According to HISS, tetragonal ordered GeS0.2Se0.6Te0.2 (I4mm) has a conventional cell volume of 465.6 Å³ and a number of atoms in the cell of 20. According to DFT-PBEsol, HoCu2Si2 (I4/mmm) has a conventional cell volume of 152.1 Å³ and a number of atoms in the cell of 10. According to PET-OMat-S (machine-learned potential), orthorhombic Fe2Zn2OTe3 (C222) has a conventional cell volume of 365.9 Å³ and a number of atoms in the cell of 16. According to DFT-r2SCAN, monoclinic NdOH (P2_1/m) has a conventional cell volume of 159.1 Å³ and a number of atoms in the cell of 12. According to DFT-HSE06, rhombohedral KBrF2 (R-3m) has a conventional cell volume (hexagonal axes) of 294.8 Å³, a number of atoms in the cell of 12 and a volume per atom of 24.57 Å³. At the AM05 level, Ta2V3CN4 (P3m1) shows a conventional cell volume of 94.56 Å³, a number of atoms in the cell of 10 and a volume per atom of 9.456 Å³. At the DFT-r2SCAN level, orthorhombic Y6CuAg5 (Immm) shows a conventional cell volume of 559.9 Å³, a number of atoms in the cell of 24 and a volume per atom of 23.33 Å³. At the DFT-r2SCAN level, wurtz-kesterite Li2ZnSnS4 shows a conventional cell volume of 342.9 Å³ and a number of atoms in the cell of 16. At the DFT-PBEsol level, monoclinic Cu2AgZn4 (C2/m) shows a conventional cell volume of 189.8 Å³, a number of atoms in the cell of 14 and a volume per atom of 13.55 Å³. According to rVV10, monoclinic MgNbVO2F8 (Cm) has a conventional cell volume (26 atoms) of 392.1 Å³. According to PBEsol+D3, AlBiO4 (Cmmm) has a conventional cell volume (12 atoms) of 133.8 Å³. According to rev-vdW-DF2, hexagonal yttrium disilicide (YSi2) (P6/mmm) has a conventional cell volume (3 atoms) of 56.98 Å³. According to SevenNet-l3i5 (machine-learned potential), trigonal Co2SnGe2 (P-3m1) has a conventional cell volume of 78.88 Å³ and a number of formula units Z of 1. According to DFT-r2SCAN, tetragonal ordered Hg0.75Zn0.25Se (I-42m) has a conventional cell volume of 442.3 Å³ and a number of atoms in the cell of 16. At the DFT (LDA) level, galena (lead sulfide) (Fm-3m) shows a conventional cell volume (8 atoms) of 196.0 Å³. According to PET-MAD-S 1.6 (machine-learned potential), hexagonal YAgGe (P-62m) has a conventional cell volume (9 atoms) of 185.9 Å³.